Calculated properties

With HSE06, we obtain for La2YLuO6 [P-6m2] a mean electron mass of 0.51 m_e.